Calculated properties

## low-temperature rhombohedral GaMo₄S₈, neutral Ga vacancy, Ga-rich conditions
DFT-r2SCAN results
unrelaxed formation energy: 3.89 eV
change of net moment: -3 μB

## Ag2ZnGeS4 (space group Pmn21), neutral S vacancy, site 2a at 0 0.38 0.84, S-rich
DFT-r2SCAN results
unrelaxed formation energy: 2.77 eV
change of net moment: 0.0 μB

## Cd₂Sn₂SbAs₃ (space group C2, #5), neutral Sn vacancy, Sn-rich conditions
r²SCAN+rVV10 results
remark: ends as Sb on Sn's site beside a vacancy of Sb
unrelaxed formation energy: 4.16 eV

## orthorhombic silicon(IV) sulfide, neutral S vacancy, S-rich conditions
r²SCAN+rVV10 results
unrelaxed formation energy: 3.43 eV
change of net moment: 0.0 μB

## type-II clathrate germanium (space group Fd3̄m, #227), neutral vacancy, 96g (0.07, 0.07, 0.37), germanium-rich growth
DFT-r2SCAN results
unrelaxed formation energy: 3.76 eV

## CdAl4P4Se (space group R3m), neutral P vacancy, site 3a at 0 0 0.05, P-rich
DFT-r2SCAN results
unrelaxed formation energy: 4.83 eV
change of net moment: 1 μB

## α-trizinc divanadate, neutral Zn vacancy, Wyckoff position 4a at (0, 0, 0), Zn-rich limit
DFT-r2SCAN results
unrelaxed formation energy: 7.19 eV
change of net moment: 0.0 μB

## La₃Ni (space group Pnma, #62), neutral La vacancy, 8d site (0.16, 0.07, 0.68), La-rich conditions
DFT-r2SCAN results
unrelaxed formation energy: 2.11 eV

## CaCuBi (space group P63/mmc), neutral Cu vacancy, Cu-rich
r²SCAN+rVV10 results
unrelaxed formation energy: -0.38 eV
change of net moment: 0.0 μB

## Li6PS5I (space group Cc), neutral I vacancy, I-rich
DFT-r2SCAN results
unrelaxed formation energy: 3.53 eV

## Ta₃Sn (space group Pm3̄n, #223), neutral Ta vacancy, Ta-rich conditions
DFT-r2SCAN results
unrelaxed formation energy: 2.44 eV
change of net moment: 0.0 μB

## Hf₄Al₃ (space group P6/mmm, #191), neutral Hf vacancy, 2e (0, 0, 0.24), Hf-rich environment
DFT-r2SCAN results
unrelaxed formation energy: 3.43 eV

## sodium lanthanum double sulfate (space group P1̄, #2), neutral O vacancy, Wyckoff 2i, x = 0.23, y = 0.98, z = 0.87, oxygen-rich growth
DFT-r2SCAN results
unrelaxed formation energy: 3.37 eV
change of net moment: 0.0 μB

## Bi2In4S9 (space group P21/m), neutral Bi vacancy, site 2e at 0.1 0.25 0.1, Bi-rich
r²SCAN+rVV10 results
unrelaxed formation energy: 5.00 eV
change of net moment: 1 μB

## MgCdO₂ (space group R3̄m, #166), neutral Mg vacancy, Mg-rich conditions
DFT-r2SCAN results
unrelaxed formation energy: 9.53 eV

## BaIn₂(P₂O₇)₂ (space group C2/c, #15), neutral P vacancy, 8f position, fractional coordinates 0.22, 0.04, 0.3, phosphorus-rich environment
DFT-r2SCAN results
unrelaxed formation energy: 16.45 eV
change of net moment: 1 μB

## LaNiSi₂ (space group Cmcm, #63), neutral La vacancy, La-rich conditions
DFT-r2SCAN results
unrelaxed formation energy: 5.13 eV
change of net moment: 0.0 μB

## Sc₄Sb₃Te (space group Cmmm, #65), neutral Sc vacancy, 4g (0.26, 0, 0), scandium-rich growth
r²SCAN+rVV10 results
unrelaxed formation energy: 2.28 eV
change of net moment: 0.0 μB

## Zr5Sn3P (space group P63/mcm), neutral P vacancy, P-rich
DFT-r2SCAN results
unrelaxed formation energy: 2.60 eV
change of net moment: 0.0 μB

## Ba2AgZn4Ga3 (space group P-4m2), neutral Ag vacancy, Ag-rich
DFT-r2SCAN results
unrelaxed formation energy: 0.64 eV
change of net moment: 0.0 μB

## CuPt-ordered Ga₂AsP (space group R3m, #160), neutral P vacancy, P-rich conditions
DFT-r2SCAN results
unrelaxed formation energy: 4.23 eV
change of net moment: 1 μB

## SrRu₂O₆ (space group P3̄1m, #162), neutral O vacancy, O-rich conditions
DFT-r2SCAN results
unrelaxed formation energy: 3.56 eV
change of net moment: 0.0 μB

## BiSbTe₃ (space group R3m, #160), neutral Te vacancy, Wyckoff position 3a at (0, 0, 0.39), Te-rich limit
r²SCAN+rVV10 results
unrelaxed formation energy: 1.85 eV
change of net moment: 0.0 μB

## Ca₃Bi₂Te₆ (space group R3̄m, #166), neutral Te vacancy, Te-rich chemical potential, lattice site 6c, frac. coords. [0, 0, 0.19]
r²SCAN+rVV10 results
unrelaxed formation energy: 2.28 eV
change of net moment: 0.0 μB

## wurtzite-stannite CZGeS (space group Pmn2₁, #31), neutral Zn vacancy, Zn-rich conditions
DFT-r2SCAN results
unrelaxed formation energy: 2.37 eV
change of net moment: 0.0 μB

## antiperovskite Fe₃PtN, neutral Pt vacancy, Pt-rich conditions
DFT-r2SCAN results
unrelaxed formation energy: 2.44 eV

## Mg3Mo2Al18 (space group Fd-3m), neutral Mg vacancy, site 8a at 0.12 0.12 0.12, Mg-rich
DFT-r2SCAN results
unrelaxed formation energy: 0.06 eV
change of net moment: 0.0 μB

## perovskite YGaO₃, neutral Ga vacancy, Ga-rich conditions
DFT-r2SCAN results
unrelaxed formation energy: 10.68 eV
change of net moment: 1 μB

## YAl₃N₄ (space group Cm, #8), neutral Y vacancy, Y-rich conditions
DFT-r2SCAN results
unrelaxed formation energy: 8.68 eV
change of net moment: 1 μB

## GaAlN₂ (space group I4̄2d, #122), neutral N vacancy, N-rich conditions
DFT-r2SCAN results
unrelaxed formation energy: 5.30 eV
change of net moment: 1 μB

## Ca₃In₂Si₃O₁₂ garnet, neutral Ca vacancy, Ca-rich conditions
DFT-r2SCAN results
unrelaxed formation energy: 11.31 eV
change of net moment: 2 μB

## W2SeS3 (space group P-6m2), neutral S vacancy, site 2g at 0 0 0.31, S-rich
r²SCAN+rVV10 results
unrelaxed formation energy: 3.62 eV
change of net moment: 0.0 μB